Simulation summary

hexagonal FeGe [P6/mmm]
functional: LDA
total magnetic moment per atom: 0.64 Bohr magnetons per atom
experiment: FeGe (B20, P213): saturation moment per atom = 0.5 μB (bulk, field-saturated helimagnet)

Au2PuCl6 [#15]
functional: r²SCAN+rVV10
total magnetic moment per atom: 0.46 Bohr magnetons per atom

boron subarsenide (B6As)
functional: r²SCAN
total magnetic moment per atom: 0.00 Bohr magnetons per atom

MnO [#36], -3% (001) biaxial strain
functional: r²SCAN0
total magnetic moment per atom: 0.00 Bohr magnetons per atom